DFT results

When ScSi on Ga<sub>2</sub>AsSb (001) is calculated with r²SCAN with HSE06 band edges (remark: this method failed a lab check: a barrier's change between two contacts on one III–V crystal; this method failed a lab check: a barrier's change between two nitrides or other such compounds on Si or Ge), the n-type Schottky barrier height is 0.0727 eV and the p-type Schottky barrier height is 0.339 eV.